Simulation summary

Formula & Space group & Theory & Result \\
\hline
Sc$_{3}$AlO$_{6}$ & R$\bar{3}$, #148 & DFT-r2SCAN & elongation of the Wulff polyhedron 1; Wulff shape flatness 1.006; formation energy E$_{f}$ of 5 nm NPs -3.584 eV per atom \\
BiZrO$_{4}$ & P$\bar{1}$, #2 & DFT-r2SCAN & electron density-of-states effective mass 1.2 m_0; effective density of states in the conduction band at room temperature 3.2e+19 per cm³; gap to the next-higher conduction band 0.41 eV; m$_{h}$ 4.5 m_0; valence band DOS mass 4.5 m_0; N$_{v}$ at room temperature 2.4e+20 per cm³ \\